First-principles data

Ca2Sn2Bi (P4/mbm) was studied in r2SCAN+rVV10, where its electrons per atom (filled shells, Sn 5s) equals 1.6, its band centre from the Fermi level (filled shells, Sn 5s) equals -7.26 eV, its electrons per atom (filled shells, Sn 5p) equals 3.4, its band centre from the Fermi level (filled shells, Sn 5p) equals -2.19 eV, its electrons per atom (filled shells, Bi 6s) equals 1.9 and its band centre from the Fermi level (filled shells, Bi 6s) equals -10.91 eV.
ZrNi$_{15}$Sb$_4$ (P4/mmm, No. 123) was studied in r2SCAN meta-GGA, where its electrons per atom (filled shells, Sb 5p) equals 3.6 and its band centre from the Fermi level (filled shells, Sb 5p) equals -5.48 eV.
Within r2SCAN+rVV10, Sr$_3$AlSb$_3$ (Cmce, No. 64) is found to have an electrons per atom (filled shells, Al 3p) of 2.1, an electrons per atom (filled shells, Sb 5s) of 1.7, a band centre from the valence band top (filled shells, Sb 5s) of -8.54 eV, an electrons per atom (filled shells, Sb 5p) of 4.5 and a band centre from the valence band top (filled shells, Sb 5p) of -1.52 eV.
C$_2$H$_8$Cl$_3$MnN (P2$_1$/c, No. 14) was studied in r2SCAN+rVV10, where its electrons per atom (filled shells, C 2p) equals 3.1, its band centre from the valence band top (filled shells, C 2p) equals -5.59 eV, its electrons per atom (filled shells, Cl 3p) equals 5.7 and its band centre from the valence band top (filled shells, Cl 3p) equals -2.63 eV.